## Li11Ti24N36 [Cmm2]
r2SCAN meta-GGA results
unit cell volume: 1340 Å³
number of atoms in the cell: 142
volume per atom: 9.440 Å³

## AlVS$_4$ [I222]
r²SCAN+rVV10 results
unit cell volume (12 atoms): 293.2 Å³
volume per atom: 24.43 Å³

## Rb$_3$Br$_2$Cl [Cmcm]
DFT (PBEsol) results
unit cell volume (Z = 4): 920.4 Å³

## Sr6LiMgPd6 [C2/m]
DFT (PBEsol) results
unit cell volume: 696.8 Å³
number of formula units Z: 2

## Sc$_2$FeGe$_4$Sn$_2$ [I4/mmm]
r2SCAN meta-GGA results
unit cell volume (18 atoms): 348.8 Å³

## TaMoSi$_2$ [Pmm2]
PET-MAD-S 1.6 (machine-learned potential) results
remark: doubtful: it relaxed to a cell whose proportions differ from the given one's by over 8%
unit cell volume (4 atoms): 60.42 Å³

## Hg$_2$SnS$_4$ [I$\bar{4}$2m]
r²SCAN+rVV10 results
unit cell volume (14 atoms): 362.2 Å³

## Ba$_2$LaN$_2$ [R$\bar{3}$m]
rev-vdW-DF2 results
unit cell volume (hexagonal axes, Z = 3): 402.1 Å³
volume per atom: 26.81 Å³

## FeRu$_3$Ga$_4$ [P4/mmm]
r2SCAN meta-GGA results
unit cell volume (Z = 1): 107.1 Å³

## InSnSe$_3$ [P$\bar{3}$1m]
PBEsol+D3(BJ) results
unit cell volume (10 atoms): 257.1 Å³

## Ga$_2$ScInN$_4$ [P2/m]
DFT-LDA results
unit cell volume: 83.71 Å³
number of atoms in the cell: 8

## Ca$_2$Cu$_2$Ga [C2/m]
r²SCAN+D4+SOC results
unit cell volume: 202.3 Å³
number of atoms in the cell: 10

## ThGeTe [Imm2]
r²SCAN+rVV10 results
unit cell volume: 325.6 Å³
number of formula units Z: 4

## KLaTi$_2$O$_6$ [Fm$\bar{3}$m]
LDA+U results
unit cell volume: 461.1 Å³
number of atoms in the cell: 40

## Mn2FeNi [P2/m]
r2SCAN meta-GGA results
remark: doubtful
unit cell volume (Z = 1): 52.18 Å³

## Ti$_2$SiGe [Pmmm]
DFT (PBE) results
unit cell volume: 61.82 Å³
number of formula units Z: 1